Simulation summary

Hg2SnSiAs4 (I-4) by r2SCAN+rVV10 → modulus of rigidity 28.8 GPa, modulus of elasticity 75.0 GPa, negative ratio of transverse to axial strain 0.30, volumetric mass density 6.80 g cm⁻³, hydrostatic bulk modulus 63.5 GPa, universal anisotropic index 0.74